Computed values

We ran r²SCAN on CaLu3HfN5 (Cm) and found that its volume of the conventional unit cell is 263.2 Å³ and its number of formula units Z is 2. When AgPd2AuO4 (P2/m) is calculated with r²SCAN, the volume of the conventional unit cell is 105.6 Å³ and the number of formula units Z is 1. We ran r²SCAN on Ca3Mg2Ga4 (C2/m) and found that its volume of the conventional unit cell (18 atoms) is 432.1 Å³ and its volume per atom is 24.01 Å³. We ran r2SCAN+rVV10 on CaMgTe2 (P4/nmm) and found that its volume of the conventional unit cell is 465.8 Å³ and its number of atoms in the cell is 16. When iron(III) oxide (R-3c) is calculated with SevenNet-l3i5 (machine-learned potential), the volume of the conventional unit cell (hexagonal axes) is 318.1 Å³, the number of formula units Z is 6 and the volume per atom is 10.60 Å³. We ran HSE06 on WFe2 (Fd-3m) and found that its volume of the conventional unit cell is 321.5 Å³ and its number of formula units Z is 8. We ran PBEsol on RhPt3Cu2Al3 (Pmm2) and found that its volume of the conventional unit cell is 143.1 Å³, its number of formula units Z is 1 and its volume per atom is 15.90 Å³. When antifluorite magnesium stannide is calculated with PET-OMat-S (machine-learned potential), the volume of the conventional unit cell (Z = 4) is 315.2 Å³.